Computed values

- PbS2 (space group Pnnm): r2SCAN shifted to the HSE06 gap + SOC zero-frequency electronic refractive index 3.12, high-frequency dielectric constant ε∞ 9.71, index of refraction at 589 nm 3.05, long-wavelength birefringence 0.719, birefringence at 589 nm 0.689, direct optical absorption onset E_onset at 1 μm⁻¹ 1.21 eV
- NaTcBr5 (space group C2/c): r2SCAN+rVV10 shifted to the HSE06 gap zero-frequency electronic refractive index 2.36, high-frequency dielectric constant ε∞ 5.56, index of refraction at 589 nm 2.76, long-wavelength birefringence 0.084, birefringence at 589 nm 0.380, direct optical absorption onset E_onset at 1 μm⁻¹ 1.84 eV
- Cr(PO4)F (space group P-1): r2SCAN+U shifted to the HSE06 gap zero-frequency electronic refractive index 2.36, high-frequency dielectric constant ε∞ 5.59, index of refraction at 589 nm 2.85, long-wavelength birefringence 0.622, birefringence at 589 nm 1.221, direct optical absorption onset E_onset at 1 μm⁻¹ 1.53 eV
- C11H15N3OS (space group P-1): r2SCAN+rVV10 shifted to the HSE06 gap zero-frequency electronic refractive index 1.76, high-frequency dielectric constant ε∞ 3.10, index of refraction at 589 nm 1.81, long-wavelength birefringence 0.397, birefringence at 589 nm 0.476, reciprocal dispersive power 18
- Cs2BaPbF6 (space group Fm-3m): r2SCAN shifted to the HSE06 gap zero-frequency electronic refractive index 1.56, high-frequency dielectric constant ε∞ 2.44, index of refraction at 589 nm 1.58, reciprocal dispersive power 46, direct optical absorption onset E_onset at 1 μm⁻¹ 6.09 eV, theoretical absorption onset relative to the band gap 0.32 eV
- Ag3(AsF6)F2 (space group C222): r2SCAN+rVV10 shifted to the HSE06 gap zero-frequency electronic refractive index 1.59, high-frequency dielectric constant ε∞ 2.54, index of refraction at 589 nm 1.62, long-wavelength birefringence 0.028, birefringence at 589 nm 0.023, reciprocal dispersive power 28
- AgIr2F11 (space group I4/mcm): r2SCAN shifted to the HSE06 gap zero-frequency electronic refractive index 2.53, high-frequency dielectric constant ε∞ 6.42, long-wavelength birefringence 0.921, birefringence at 589 nm 2.160, direct optical absorption onset E_onset at 1 μm⁻¹ 1.76 eV, theoretical absorption onset relative to the band gap 0.00 eV
- C10H13CuN3O7 (space group P-1): r2SCAN+rVV10 shifted to the HSE06 gap zero-frequency electronic refractive index 1.73, high-frequency dielectric constant ε∞ 2.98, index of refraction at 589 nm 1.77, long-wavelength birefringence 0.391, birefringence at 589 nm 0.444, reciprocal dispersive power 23
- Ga2Te3 (space group I4_1md): r2SCAN+rVV10 shifted to the HSE06 gap zero-frequency electronic refractive index 2.74, high-frequency dielectric constant ε∞ 7.48, index of refraction at 589 nm 3.12, long-wavelength birefringence 0.038, birefringence at 589 nm 0.152, direct optical absorption onset E_onset at 1 μm⁻¹ 2.08 eV
- C14H8O2 (space group P2_1/c): r2SCAN+rVV10 shifted to the HSE06 gap zero-frequency electronic refractive index 2.03, high-frequency dielectric constant ε∞ 4.12, index of refraction at 589 nm 2.21, long-wavelength birefringence 0.620, birefringence at 589 nm 0.806, reciprocal dispersive power 5.2
- BaGa2As2O7 (space group R32): r2SCAN shifted to the HSE06 gap zero-frequency electronic refractive index 1.74, high-frequency dielectric constant ε∞ 3.03, index of refraction at 589 nm 1.77, long-wavelength birefringence 0.057, birefringence at 589 nm 0.064, reciprocal dispersive power 37
- Fr4TlCl5 (space group I4): r2SCAN+rVV10 shifted to the HSE06 gap zero-frequency electronic refractive index 1.70, high-frequency dielectric constant ε∞ 2.89, index of refraction at 589 nm 1.73, long-wavelength birefringence 0.002, birefringence at 589 nm 0.004, reciprocal dispersive power 33
- Na6OsO6 (space group R-3): r2SCAN shifted to the HSE06 gap zero-frequency electronic refractive index 2.32, high-frequency dielectric constant ε∞ 5.38, long-wavelength birefringence 0.558, birefringence at 589 nm 1.965, direct optical absorption onset E_onset at 1 μm⁻¹ 1.50 eV
- AgGa(SeO4)2 (space group P-3): r2SCAN shifted to the HSE06 gap zero-frequency electronic refractive index 1.82, high-frequency dielectric constant ε∞ 3.30, index of refraction at 589 nm 1.84, long-wavelength birefringence 0.001, birefringence at 589 nm 0.000, reciprocal dispersive power 46
- Ag2S2O7 (space group C2/m): r2SCAN shifted to the HSE06 gap zero-frequency electronic refractive index 1.70, high-frequency dielectric constant ε∞ 2.89, index of refraction at 589 nm 1.72, long-wavelength birefringence 0.010, birefringence at 589 nm 0.011, reciprocal dispersive power 54
- FrAlS2 (space group C2/c): r2SCAN+rVV10 shifted to the HSE06 gap zero-frequency electronic refractive index 1.93, high-frequency dielectric constant ε∞ 3.72, index of refraction at 589 nm 1.98, long-wavelength birefringence 0.055, birefringence at 589 nm 0.060, reciprocal dispersive power 28
- CsLi6TaO6 (space group R-3m): r2SCAN shifted to the HSE06 gap zero-frequency electronic refractive index 1.84, high-frequency dielectric constant ε∞ 3.39, index of refraction at 589 nm 1.87, long-wavelength birefringence 0.038, birefringence at 589 nm 0.040, reciprocal dispersive power 43
- C6H5Cu2N5 (space group P2_1/c): r2SCAN+rVV10 shifted to the HSE06 gap zero-frequency electronic refractive index 1.97, high-frequency dielectric constant ε∞ 3.88, index of refraction at 589 nm 2.08, long-wavelength birefringence 0.330, birefringence at 589 nm 0.383, reciprocal dispersive power 9.5
- CuFe5(PO4)6 (space group R3): r2SCAN+U shifted to the HSE06 gap zero-frequency electronic refractive index 1.99, high-frequency dielectric constant ε∞ 3.97, index of refraction at 589 nm 2.54, long-wavelength birefringence 0.022, birefringence at 589 nm 0.114, direct optical absorption onset E_onset at 1 μm⁻¹ 2.14 eV
- SrEuO(BO3) (space group Pnma): r2SCAN shifted to the HSE06 gap zero-frequency electronic refractive index 1.74, high-frequency dielectric constant ε∞ 3.03, index of refraction at 589 nm 1.77, long-wavelength birefringence 0.039, birefringence at 589 nm 0.039, reciprocal dispersive power 30
- AuSbO4 (space group C2/c): r2SCAN shifted to the HSE06 gap zero-frequency electronic refractive index 2.03, high-frequency dielectric constant ε∞ 4.11, index of refraction at 589 nm 2.10, long-wavelength birefringence 0.168, birefringence at 589 nm 0.186, reciprocal dispersive power 17
- Cd2CoF6 (space group P4_2/mnm): r2SCAN+U shifted to the HSE06 gap zero-frequency electronic refractive index 1.55, high-frequency dielectric constant ε∞ 2.39, index of refraction at 589 nm 1.56, long-wavelength birefringence 0.028, birefringence at 589 nm 0.029, reciprocal dispersive power 55
- InCrWO6 (space group P-31c): r2SCAN+U shifted to the HSE06 gap zero-frequency electronic refractive index 2.21, high-frequency dielectric constant ε∞ 4.90, index of refraction at 589 nm 2.29, long-wavelength birefringence 0.121, birefringence at 589 nm 0.132, reciprocal dispersive power 20
- NaCoGaF6 (space group P-31c): r2SCAN+U shifted to the HSE06 gap zero-frequency electronic refractive index 1.44, high-frequency dielectric constant ε∞ 2.06, index of refraction at 589 nm 1.44, long-wavelength birefringence 0.031, birefringence at 589 nm 0.032, reciprocal dispersive power 85